Computed values

TlCu2InCl6 (R-3); GGA-PBEsol; cell volume V (hexagonal axes, 30 atoms) 810.0 Å³
Pd2AgBi (Fm-3m); r²SCAN; unit-cell volume 290.9 Å³; number of formula units Z 4; volume per atom 18.18 Å³